First-principles data

At the DFT (r2SCAN) level, the barium nickel arsenide BaNi₂As₄ in Immm, orthorhombic shows an ε2^inter(0.5 eV) of 23, an ε2^inter(0.75 eV) of 31, an ε2^inter(1 eV) of 24, an ε2^inter(1.25 eV) of 23, an ε2^inter(1.5 eV) of 22 and an ε2^inter(2 eV) of 17.
According to DFT (r2SCAN), SrIn₂GeSi in P3m1, trigonal has an ε2^inter(0.5 eV) of 4.5, an ε2^inter(0.75 eV) of 2.5, an ε2^inter(1 eV) of 1.7, an ε2^inter(1.25 eV) of 4.3, an ε2^inter(1.5 eV) of 12 and an ε2^inter(2 eV) of 19.
At the DFT (r2SCAN) level, intermetallic SrMgZn₁₀ in Pmmm, orthorhombic shows an ε2^inter(3 eV) of 13 and an ε2^inter(5 eV) of 3.3.
According to DFT (r2SCAN), intermetallic Y₂Ir₂Ga in Immm, orthorhombic has an ε2^inter(0.5 eV) of 64, an ε2^inter(0.75 eV) of 41, an ε2^inter(1 eV) of 25, an ε2^inter(1.25 eV) of 22, an ε2^inter(1.5 eV) of 19 and an ε2^inter(2 eV) of 10.
According to DFT (r2SCAN), the yttrium gold sulfide Y₄AuS₃ in Cmmm, orthorhombic has an ε2^inter(0.5 eV) of 39, an ε2^inter(0.75 eV) of 30, an ε2^inter(1 eV) of 25, an ε2^inter(1.25 eV) of 17, an ε2^inter(1.5 eV) of 14 and an ε2^inter(2 eV) of 10.
According to DFT (r2SCAN), Ba2PdPt3Ge4 in P-4m2 has an ε2^inter(0.5 eV) of 56, an ε2^inter(0.75 eV) of 51, an ε2^inter(1 eV) of 38, an ε2^inter(1.25 eV) of 25, an ε2^inter(1.5 eV) of 21 and an ε2^inter(2 eV) of 11.
At the DFT (r2SCAN) level, intermetallic Sc₂Pd₄In₃ in P-3m1, trigonal shows an ε2^inter(0.5 eV) of 48, an ε2^inter(0.75 eV) of 26, an ε2^inter(1 eV) of 28, an ε2^inter(1.25 eV) of 28, an ε2^inter(1.5 eV) of 18 and an ε2^inter(2 eV) of 11.
At the DFT (r2SCAN) level, intermetallic Y₂Au₄GaAl₃ in P-4m2, tetragonal shows an ε2^inter(3 eV) of 10 and an ε2^inter(5 eV) of 7.0.